Calculated properties

Na3OsO5 in P3121 by DFT (r2SCAN) => E_hull 0.0 meV per atom, cohesion energy 4.39 eV atom⁻¹, crystal density 4.80 g/cc, DFT+SOC formation energy -1.556 eV atom⁻¹
monoclinic potassium scandium plutonium sulfide K2ScPuS4 in P2/m, No. 10 by r2SCAN+rVV10 => E_hull 20 meV per atom, cohesion energy 4.75 eV atom⁻¹, crystal density 4.15 g/cc, DFT+SOC formation energy -1.987 eV atom⁻¹
RbTlCdF4 in I4mm by DFT (r2SCAN) => E_hull 29 meV per atom, cohesion energy 3.50 eV atom⁻¹, crystal density 5.95 g/cc, DFT+SOC formation energy -2.416 eV atom⁻¹
tetragonal PdLiPSe4 in I4/mcm, No. 140 by DFT (r2SCAN) => E_hull 48 meV per atom, cohesion energy 3.23 eV atom⁻¹, crystal density 4.34 g/cc
rhombohedral calcium cerium plutonium nitride Ca4Ce3PuN8 in R-3m, No. 166 by DFT (r2SCAN) => E_hull 1 meV per atom, cohesion energy 5.36 eV atom⁻¹, crystal density 6.25 g/cc, DFT+SOC formation energy -1.515 eV atom⁻¹
trigonal rubidium indium vanadium oxide Rb3InV2O8 in P-3m1, No. 164 by DFT (r2SCAN) => E_hull 0.0 meV per atom, cohesion energy 5.02 eV atom⁻¹, crystal density 4.28 g/cc
monoclinic mercury neptunium bromide HgNp2Br8 in C2/m, No. 12 by r2SCAN+rVV10 => E_hull 168 meV per atom, cohesion energy 3.44 eV atom⁻¹, crystal density 5.78 g/cc, DFT+SOC formation energy -1.384 eV atom⁻¹
orthorhombic magnesium platinum oxide MgPtO3 in Cmcm, No. 63 by DFT (r2SCAN) => E_hull 80 meV per atom, cohesion energy 4.70 eV atom⁻¹, crystal density 8.76 g/cc, DFT+SOC formation energy -1.530 eV atom⁻¹
monoclinic K6BrF5 in C2/m, No. 12 by DFT (r2SCAN) => E_hull 63 meV per atom, cohesion energy 3.61 eV atom⁻¹, crystal density 2.62 g/cc
rhombohedral rubidium lithium neptunium sulfide Rb3LiNp3S8 in R-3m, No. 166 by r2SCAN+rVV10 => E_hull 54 meV per atom, cohesion energy 4.61 eV atom⁻¹, crystal density 4.80 g/cc, DFT+SOC formation energy -1.713 eV atom⁻¹
trigonal potassium bismuth molybdenum oxide KBiMo2O8 in P-3m1, No. 164 by DFT (r2SCAN) => E_hull 50 meV per atom, cohesion energy 5.11 eV atom⁻¹, crystal density 4.05 g/cc, DFT+SOC formation energy -1.964 eV atom⁻¹
monoclinic AgPdS2O8 in C2/m, No. 12 by DFT (r2SCAN) => E_hull 0.0 meV per atom, cohesion energy 4.01 eV atom⁻¹, crystal density 4.37 g/cc
NiSbO(PO4)2 in Pnma by r2SCAN+U => E_hull 109 meV per atom, crystal density 3.83 g/cc, DFT+SOC formation energy -1.877 eV atom⁻¹
C7H3Cl2NO in P-1 by r2SCAN+rVV10 => E_hull 298 meV per atom, cohesion energy 5.20 eV atom⁻¹, crystal density 1.78 g/cc
monoclinic C3H4Cl2CuN2S in P21/c, No. 14 by r2SCAN+rVV10 => E_hull 258 meV per atom, cohesion energy 4.18 eV atom⁻¹, crystal density 2.40 g/cc
tetragonal Fr4PoSe in P4/mmm, No. 123 by r2SCAN+rVV10 => E_hull 34 meV per atom, crystal density 5.69 g/cc, DFT+SOC formation energy -1.094 eV atom⁻¹